Computed values

Task: estimate the DFT (r2SCAN) result for RbScF2BrCl (I4/mmm) (remark: doubtful).
Answer: CBM effective mass 1.74 m₀

Q: What does DFT (r2SCAN) give for Co2Mn3S8 (#12)?
A: The CBM effective mass is 0.82 m₀.